Simulation summary

formula  system  theory  surface energy of the lowest termination of (100) [J/m²]
3C-silicon carbide  face: (1 0 0)  r2SCAN+rVV10  3.42